## ordered Sc0.5Al0.5N (P3m1), (0001) in-plane biaxial strain of -0.8%
HSE06 results
computed lowest direct band-gap energy E_dir: 4.253 eV

## ordered Ga0.2Al0.8As0.8Sb0.2 (Imm2)
r²SCAN results
lowest q = 0 optical phonon frequency ν_opt (minus sign if imaginary): 60.80 cm^-1
lattice thermal conductivity (κxx + κyy + κzz)/3 at room temperature: 35.67 W/(m·K)
directionally averaged lattice thermal conductivity at room temperature without isotope scattering: 36.22 W/(m·K)

## Na4Ce3MnSe8 (R-3m)
r2SCAN+rVV10 results
principal EFG component Vzz at the Mn site: 0.44 ×10²¹ V/m²
asymmetry parameter of the electric field gradient at Mn: 0.00
magnitude of the Mn quadrupole coupling constant: 3.53 MHz
highest ν_NQR(Mn): 1.06 MHz

## ThNiAl (P-62m)
r²SCAN results
unscreened Drude plasma frequency ħω_p: 2.76 eV
minimum principal-axis bare plasma energy ħω_p,min: 2.21 eV
position of the lowest plasmon resonance: 14.74 eV
plasmonic figure of merit −ε′/ε″ at 633 nm: 0.19
percentage of solar radiation absorbed by an opaque slab: 39 %
luminous transmittance of a 10 nm thick film: 20 %

## CsRbAl2As2O7 (Imm2)
HSE06 results
computed smallest direct gap: 5.05 eV
computed Eg (with SOC): 4.92 eV

## Sc5Zn2Bi (I4/mcm)
r²SCAN results
plasma energy: 1.74 eV
Fermi velocity vF (rms): 1.86 ×10⁵ m/s
ρ0λ product: 33.9 ×10⁻¹⁶ Ω m²
lowest free-carrier plasma energy: 1.60 eV
maximum plasma frequency: 1.98 eV
ρλ product along the best axis: 25.8 ×10⁻¹⁶ Ω m²

## P21/m HfTe3(10-1) on I-42d CuGaSe2(110)
r2SCAN+rVV10 results
remark: this method failed a lab check: work of separation
W_sep: 0.51 J m⁻²

## Pb3WO6 (P21/c)
r2SCAN+rVV10 results
principal EFG component Vzz at the W site: 20.9 ×10²¹ V/m²
asymmetry parameter of the electric field gradient at W: 0.56